First-principles data

| Compound | Space group | Method | Remark | Maximum zone-center phonon frequency (no LO-TO splitting) [cm⁻¹] |
|---|---|---|---|---|
| YAlGeO5 | Pbam | r2SCAN meta-GGA | without LO-TO splitting | 885 |